I-42d AgAlSe2(103) on I-42d AgInSe2(103) was studied in r2SCAN+rVV10, where its work of separation equals 1.31 J/m², its shortest distance across equals 2.39 Å and its interface dipole equals 0.51 eV.
In experiments on YbBO3 (phase not stated), the refractive index is 1.812 (at 589 nm, middle principal value). β-ytterbium borate was studied in r2SCAN shifted to the HSE06 gap, where its refractive index at long wavelengths equals 1.73, its electronic permittivity equals 2.99, its refractive index at 589 nm equals 1.75, its birefringence at long wavelengths equals 0.069, its birefringence at 589 nm equals 0.075 and its Abbe number equals 52.
W3SbSe5 (Cm) was studied in r2SCAN+rVV10, where its density equals 9.29 g/cm³, its energy above competing phases equals 121 meV/atom and its cohesive energy equals 5.00 eV/atom.
Within r2SCAN with HSE06 band edges, the point defect N_O in BaZrO3 (barium zirconate) (I4/mcm, No. 140) (site 4a: 0 0 0.25) is found to have a zero phonon line (electron capture at charge 0) of 2.80 eV, a relaxation energy (electron capture at charge 0) of 1.25 eV, a mean phonon energy (electron capture at charge 0) of 51 meV and an emission peak if radiative (electron capture at charge 0) of 1.55 eV.
Valence-band holes in Hf(SO4)2 (hafnium(IV) sulfate) (Pnma, No. 62) was studied in r2SCAN + SOC (remark: The holes are so heavy that they may hop rather than move in bands, which the calculation assumes), where its highest power factor over relaxation time (300 K) equals 8.5 ×10¹⁰ W/(m K² s) and its highest power factor over relaxation time (600 K) equals 10 ×10¹⁰ W/(m K² s).
Within r²SCAN, H6InGaN2F6 (Cm, No. 8) ((001) biaxial strain, ε = +1%) (remark: doubtful) is found to have a hole mass (harmonic mean over directions) of 4.499 m_e.
Within r²SCAN, Ca2Cu3AuGa4 (P-4m2, No. 115) is found to have a resistivity times mean free path along worst axis of 22.2 ×10⁻¹⁶ Ω m².
YbPuRu2 (R-3m, No. 166) was studied in r²SCAN, where its states at the Fermi level equals 1.17 per eV per atom.